1. pyrite-type ruthenium(IV) sulfide: DFT (PBEsol) unit-cell volume 173.7 Å³, number of atoms in the cell 12
2. cubic ErReNi4 in #216: PET-OMat-S (machine-learned potential) cell volume V 323.6 Å³, number of formula units Z 4, volume per atom 13.48 Å³
3. tetragonal UPAs in #129: PET-OMat-S (machine-learned potential) conventional cell volume 118.1 Å³, number of atoms in the cell 6
4. HfTi2Cr2N5 in R3m: DFT (PBE) volume of the conventional unit cell (hexagonal axes, 30 atoms) 291.2 Å³, volume per atom 9.706 Å³